DFT results

Compound	Space group	Case	Functional	Directionally averaged lattice thermal conductivity κ_l at room temperature from the phonon BTE with PBEsol force constants [W m-1 K-1]	Smallest eigenvalue of κ_lat (PBEsol, phonon BTE, T = 300 K) [W m-1 K-1]	Lattice thermal conductivity anisotropy κ_max/κ_min at room temperature (PBEsol, BTE)	Average fractional linewidth Γ/ω at room temperature from the phonon BTE with PBEsol force constants [%]	Relative contribution of phonon coherences to the lattice thermal conductivity at room temperature (BTE, PBEsol) [%]
S2SeTb2	Immm	temperature: 300	Boltzmann equation in PBEsol	5.42	3.29	2.02	2.29	1.46